{"compound": "Y3MnAl3Ga2", "space_group": "P-62m", "method": "optPBE-vdW", "unit cell volume [Å³]": 182.0, "number of atoms in the cell": 9, "volume per atom [Å³]": 20.22}
{"compound": "C13H15N3S", "space_group": "Cc", "method": "r²SCAN+rVV10", "volume of the unit cell [Å³]": 1172, "number of formula units Z": 4}
{"compound": "orthorhombic K3Pd2As4", "space_group": "Amm2", "method": "r²SCAN+rVV10", "unit cell volume [Å³]": 551.0, "number of atoms in the cell": 18}
{"compound": "AuHgGa2", "space_group": "Cmcm", "method": "DFT-PBEsol", "cell volume (Z = 4) [Å³]": 305.9, "volume per atom [Å³]": 19.12}
{"compound": "monoclinic Cr2VF6", "space_group": "P21/c", "method": "DFT-r2SCAN", "unit cell volume (18 atoms) [Å³]": 227.0}
{"compound": "triclinic Bi24PdTe23Se24", "space_group": "P1", "method": "r²SCAN+rVV10", "cell volume V (Z = 1) [Å³]": 2323}
{"compound": "monoclinic lithium trihydrogen selenite", "space_group": "Pc", "method": "r²SCANh", "conventional cell volume (24 atoms) [Å³]": 257.8, "volume per atom [Å³]": 10.74}
{"compound": "tetragonal zirconium titanate", "space_group": "I-4m2", "method": "DFT (LDA)", "unit cell volume [Å³]": 150.3, "number of atoms in the cell": 12}
{"compound": "rhombohedral BaZnSeTe", "space_group": "R3m", "method": "DFT-PBE", "unit cell volume (hexagonal axes) [Å³]": 361.1, "number of formula units Z": 3, "volume per atom [Å³]": 30.09}
{"compound": "orthorhombic dimagnesium silicate", "space_group": "Cmc21", "method": "MACE-MPA-0+D3(BJ) (machine-learned potential)", "cell volume V [Å³]": 245.3, "number of atoms in the cell": 28}
{"compound": "orthorhombic PbN3Br", "space_group": "Pnma", "method": "PET-MAD-S 1.6 (machine-learned potential)", "volume of the unit cell [Å³]": 381.4, "number of atoms in the cell": 20}
{"compound": "monoclinic potassium metasilicate", "space_group": "P21/c", "method": "r²SCAN+D4", "cell volume V (72 atoms) [Å³]": 1189}
{"compound": "Hf5O2N5", "space_group": "C2/m", "method": "DFT-r2SCAN", "unit cell volume [Å³]": 278.6, "number of atoms in the cell": 24}
{"compound": "triclinic Zn4Al3GaP4O4", "space_group": "P1", "method": "MACE-MPA-0 (machine-learned potential)", "unit cell volume (16 atoms) [Å³]": 252.5}
{"compound": "orthorhombic LaPdPb2", "space_group": "Cmcm", "method": "DFT-PBEsol", "cell volume (Z = 4) [Å³]": 425.6}
{"compound": "tetragonal Ba4AsP", "space_group": "P4/mmm", "method": "DFT-PBEsol", "unit cell volume [Å³]": 222.2, "number of atoms in the cell": 6}